hybrid DFT (HSE06) gives ThTe3 (space group P21/m) a theoretical least direct gap of 1.11 eV, a theoretical band gap with spin-orbit coupling of 0.78 eV and a theoretical least direct gap with spin-orbit coupling of 0.91 eV.
hybrid DFT (HSE06) gives RbAlS3 (space group Cc) a theoretical least direct gap of 3.67 eV and a theoretical band gap with spin-orbit coupling of 3.55 eV.
hybrid DFT (HSE06) gives YWMoO6 (space group P312) a theoretical least direct gap of 1.93 eV and a theoretical band gap with spin-orbit coupling of 1.79 eV.
hybrid DFT (HSE06) gives Hg2Ta2F11 (space group C2/c) a theoretical least direct gap of 1.48 eV, a theoretical band gap with spin-orbit coupling of 1.51 eV and a theoretical least direct gap with spin-orbit coupling of 1.51 eV.